Calculations on ZnSe(110)/hexagonal Si3N4(10-10) with r2SCAN+rVV10 yield a work of separation per unit area of 1.12 J m-2, a minimum interfacial distance of 1.99 Å and a dipole potential step across the interface of -0.52 eV. Calculations on a Sb(0001) coating on rock salt-type TiC(001) with r2SCAN+rVV10 yield an interface separation energy of 0.58 J m-2, a work of adhesion (capped at twice the metal surface energy) of 0.58 J m-2, an equilibrium contact angle of 23 degrees and an interfacial distance of 2.58 Å. Calculations on rhombohedral Al2O3(01-12)/RbBr(110) with r2SCAN+rVV10 yield a work of separation per unit area of 0.462 J m-2, a minimum interfacial distance of 2.61 Å and a dipole potential step across the interface of 1.10 eV. With r2SCAN+rVV10, we obtain for AuSn4(001)/trigonal La2O3(0001) (remark: this method failed a lab check: work of separation) a work of separation per unit area of 0.619 J m-2. With r2SCAN+rVV10, we obtain for Hf5Al3N(10-10)/WC(10-11) a work of separation per unit area of 3.80 J m-2, a minimum interfacial distance of 2.06 Å and a contact potential Vc of 0.42 eV. Calculations on Cu3Sn(100)/TbMg(111) with r2SCAN+rVV10 yield a work of separation per unit area of 2.27 J m-2, a minimum interfacial distance of 2.66 Å and a contact potential Vc of 1.96 eV. With r2SCAN+rVV10, we obtain for Fd-3m Ge(100) on I41/amd BaCu2O2(001) a work of separation per unit area of 1.54 J m-2, a minimum interfacial distance of 1.88 Å and a dipole potential step across the interface of 1.95 eV. Calculations on Cmcm YGe(010) on Fm-3m HfN(100) with r2SCAN+rVV10 yield a work of separation per unit area of 1.91 J m-2, a minimum interfacial distance of 2.61 Å and a contact potential Vc of 2.25 eV. With r2SCAN+rVV10, we obtain for InVO4(001)/SnSe(100) (Pnma) a work of separation per unit area of 0.88 J m-2, a minimum interfacial distance of 2.14 Å and a dipole potential step across the interface of 0.35 eV. Calculations on Pm-3m KMgH3(110) on Pm-3m BaSnO3(100), fit 3 with r2SCAN+rVV10 yield a work of separation per unit area of 1.59 J m-2, a minimum interfacial distance of 1.75 Å and a dipole potential step across the interface of 0.530 eV. Calculations on Pm-3m ScAl3(100) on Fddd Sc2Se3(111) with r2SCAN+rVV10 (remark: this method failed a lab check: work of separation) yield a work of separation per unit area of 0.88 J m-2. Calculations on CaTiO3(010)/PdS2(001) with r2SCAN+rVV10 yield a work of separation per unit area of 0.75 J m-2, a minimum interfacial distance of 2.70 Å and a dipole potential step across the interface of 0.52 eV. Calculations on GdSb(100)/TiN(100) with r2SCAN+rVV10 yield a work of separation per unit area of 0.918 J m-2, a minimum interfacial distance of 2.66 Å and a contact potential Vc of 1.25 eV. With r2SCAN+rVV10, we obtain for Au(111)/BaSb2O6(10-11) (remark: this method failed a lab check: work of separation) a work of separation per unit area of 0.742 J m-2. With r2SCAN+rVV10, we obtain for Ru(0001)/Os(0001) a work of separation per unit area of 6.77 J m-2, a minimum interfacial distance of 2.65 Å and a contact potential Vc of -0.375 eV. Calculations on F-43m CuBr(111)A on R-3c Al2O3(0001) with r2SCAN+rVV10 yield a work of separation per unit area of 0.625 J m-2, a minimum interfacial distance of 2.07 Å and a dipole potential step across the interface of 0.228 eV. With r2SCAN+rVV10, we obtain for hexagonal CdSe(10-10)/La2O2Te(101) a work of separation per unit area of 0.81 J m-2, a minimum interfacial distance of 2.21 Å and a dipole potential step across the interface of 2.27 eV. With r2SCAN+rVV10, we obtain for R-3m MgAl2Se4(0001) on P4mm BaTiO3(100) a work of separation per unit area of 0.313 J m-2, a minimum interfacial distance of 3.19 Å and a dipole potential step across the interface of -0.266 eV. With r2SCAN+rVV10, we obtain for I4/mmm Hf3Te2(001) on Cmcm La3TaO7(001) (remark: this method failed a lab check: work of separation) a work of separation per unit area of 0.39 J m-2. Calculations on P4/mmm TaRu(101) on P6422 TaSi2(10-11) with r2SCAN+rVV10 yield a work of separation per unit area of 4.27 J m-2, a minimum interfacial distance of 2.36 Å and a contact potential Vc of -0.0877 eV. Calculations on MnGa(001)/Bi2OS2(001) with r2SCAN+rVV10 (remark: this method failed a lab check: work of separation) yield a work of separation per unit area of 2.21 J m-2. Calculations on Fe2B(001)/TaC(100) with r2SCAN+rVV10 yield a work of separation per unit area of 3.08 J m-2, a minimum interfacial distance of 1.78 Å and a contact potential Vc of 1.74 eV. Calculations on AgInTe2(110)/CuInTe2(110) with r2SCAN+rVV10 yield a work of separation per unit area of 0.84 J m-2, a minimum interfacial distance of 2.57 Å and a dipole potential step across the interface of 0.06 eV. Calculations on FeNi(101)/As2Se3(010) with r2SCAN+rVV10 (remark: this method failed a lab check: work of separation) yield a work of separation per unit area of 1.68 J m-2. Calculations on P41212 Ti5Si4(001) on Cmcm SrSn(111), fit 2 with r2SCAN+rVV10 yield a work of separation per unit area of 1.56 J m-2, a minimum interfacial distance of 2.62 Å and a contact potential Vc of 0.0726 eV. With r2SCAN+rVV10, we obtain for CaMoO4(001)/Ba2ZrS4(001) a work of separation per unit area of 0.75 J m-2, a minimum interfacial distance of 2.85 Å and a dipole potential step across the interface of 0.62 eV. Calculations on V3S(101)/ScNbO4(010) with r2SCAN+rVV10 (remark: this method failed a lab check: work of separation) yield a work of separation per unit area of 2.00 J m-2. Calculations on Ru(10-10)/CuCrO2(11-20) with r2SCAN+rVV10 (remark: this method failed a lab check: work of separation) yield a work of separation per unit area of 2.62 J m-2. With r2SCAN+rVV10, we obtain for La2Hf2O7(110)/ScNiSb(110) a work of separation per unit area of 0.95 J m-2, a minimum interfacial distance of 2.00 Å and a dipole potential step across the interface of -1.32 eV. With r2SCAN+rVV10, we obtain for Fm-3m NaCl(110) on P-4m2 AlGaAs2(100) [zincblende (110)], fit 4 a work of separation per unit area of 0.875 J m-2, a minimum interfacial distance of 2.40 Å and a dipole potential step across the interface of -1.97 eV. With r2SCAN+rVV10, we obtain for Ti2AlC(0001)/ThTe(110) a work of separation per unit area of 2.79 J m-2, a minimum interfacial distance of 2.88 Å and a contact potential Vc of 2.13 eV. With r2SCAN+rVV10, we obtain for ZnPtF6(01-12)/WS2(0001) a work of separation per unit area of 0.225 J m-2, a minimum interfacial distance of 2.80 Å and a dipole potential step across the interface of 1.16 eV.